{"formula": "ScTh2PSe4", "sg": "C2/c", "xc": "r2SCAN+rVV10", "unit cell volume [Å³]": 804.2, "number of atoms in the cell": 32, "volume per atom [Å³]": 25.13}
{"formula": "Cd5BeSe6", "sg": "P-3m1", "xc": "PBEsol", "unit-cell volume [Å³]": 250.8, "number of formula units Z": 1}
{"formula": "CaBi2S4", "sg": "R-3m", "xc": "r2SCAN+rVV10", "cell volume (hexagonal axes) [Å³]": 532.8, "number of atoms in the cell": 21}
{"formula": "CeAl4", "sg": "Imma", "xc": "r2SCAN", "unit cell volume (20 atoms) [Å³]": 399.6}
{"formula": "BaMg4Si2", "sg": "P4_2/mnm", "xc": "r2SCAN+rVV10", "unit cell volume [Å³]": 330.1, "number of formula units Z": 2}
{"formula": "Ca4Cu3AuGa2", "sg": "Cm", "xc": "HSE06", "cell volume V (Z = 2) [Å³]": 437.2, "volume per atom [Å³]": 21.86}
{"formula": "TlAuS3", "sg": "C2/c", "xc": "r2SCAN+rVV10", "unit cell volume [Å³]": 494.0, "number of atoms in the cell": 20}
{"formula": "Rb2MgSnSe4", "sg": "I-4", "xc": "LDA", "volume of the unit cell (Z = 2) [Å³]": 492.2}
{"formula": "NaBeAs", "sg": "Pnma", "xc": "HSEsol", "unit cell volume (12 atoms) [Å³]": 190.0}
{"formula": "Zn3TiRh4", "sg": "P4/mmm", "xc": "r2SCAN", "volume of the unit cell [Å³]": 108.2, "number of formula units Z": 1}
{"formula": "Fe2Co3MnNi2", "sg": "Cmmm", "xc": "LDA", "remark": "not the ground state; doubtful", "unit cell volume (16 atoms) [Å³]": 161.5}
{"formula": "HfTiBC", "sg": "Cmcm", "xc": "r2SCAN", "unit cell volume [Å³]": 186.4, "number of formula units Z": 4}
{"formula": "Hf3In2B4", "sg": "P-3m1", "xc": "r2SCAN", "volume of the conventional unit cell (Z = 1) [Å³]": 127.0}
{"formula": "Ag3NO3Se", "sg": "R3c", "xc": "AM05", "conventional cell volume (hexagonal axes, Z = 6) [Å³]": 727.8, "volume per atom [Å³]": 15.16}
{"formula": "In8AsP3Sb4", "sg": "C2", "xc": "PBEsol", "unit-cell volume [Å³]": 961.4, "number of atoms in the cell": 32}
{"formula": "ScMgCuAsP", "sg": "P3m1", "xc": "r2SCAN", "unit cell volume (Z = 1) [Å³]": 90.40, "volume per atom [Å³]": 18.08}
{"formula": "Cu6BiPS8", "sg": "F-43m", "xc": "PBEsol", "unit cell volume [Å³]": 1182, "number of formula units Z": 4}
{"formula": "CaRhZn2", "sg": "Cmcm", "xc": "r2SCAN", "conventional cell volume [Å³]": 299.8, "number of formula units Z": 4, "volume per atom [Å³]": 18.74}
{"formula": "Ga3Al3As3Bi2Sb", "sg": "Cm", "xc": "PBE", "cell volume (24 atoms) [Å³]": 664.5}
{"formula": "La4Pd3Au5", "sg": "Pm", "xc": "r2SCAN", "unit cell volume (12 atoms) [Å³]": 275.0, "volume per atom [Å³]": 22.92}
{"formula": "zinc-blende beryllium selenide", "xc": "LDA", "cell volume [Å³]": 131.2, "number of formula units Z": 4}
{"formula": "LuZnAlGe2", "sg": "P-3m1", "xc": "r2SCAN", "cell volume V (10 atoms) [Å³]": 197.6, "volume per atom [Å³]": 19.76}
{"formula": "Ni31MnO32", "sg": "Immm", "xc": "r2SCAN+U", "cell volume [Å³]": 1178, "number of atoms in the cell": 128}
{"formula": "ZrGeTe3", "sg": "R-3", "xc": "r2SCAN+rVV10", "unit cell volume (hexagonal axes) [Å³]": 909.3, "number of formula units Z": 6}